First-principles data

Calculations on Cs2TmNpSe4 (P2/m) with HSE06 (remark: 4f levels left out) yield a calculated energy gap of 1.5 eV.